First-principles data

1. intermetallic V2RhPd3 (space group Pmm2, orthorhombic): r²SCAN maximum sphere-projected spin moment 1.45 Bohr magnetons
2. FeCoSi2 (iron cobalt silicide) (space group Cm, monoclinic): r²SCAN maximum sphere-projected spin moment 0.59 Bohr magnetons
3. ZrVAs (space group I4/mmm): r²SCAN maximum sphere-projected spin moment 1.15 Bohr magnetons, average spin splitting in the highest 1 eV of occupied states 0.239 eV, splitting between spin-up and spin-down bands averaged over the bottom 1 eV of empty states 0.21 eV
4. Sc5Al3 (space group I4/mmm): r²SCAN maximum sphere-projected spin moment 0.70 Bohr magnetons
5. Al2CuIr2CrV2 (space group P-4m2, tetragonal): r²SCAN maximum sphere-projected spin moment 1.61 Bohr magnetons
6. Sc3Fe2Ge4 (scandium iron germanide) (space group P-1, triclinic): r²SCAN maximum sphere-projected spin moment 2.47 Bohr magnetons
7. intermetallic Zr8Fe2Pd (space group C2/m, monoclinic): r²SCAN maximum sphere-projected spin moment 0.99 Bohr magnetons
8. Ti2FeB2 (titanium iron boride) (space group Cmmm, orthorhombic): r²SCAN maximum sphere-projected spin moment 1.46 Bohr magnetons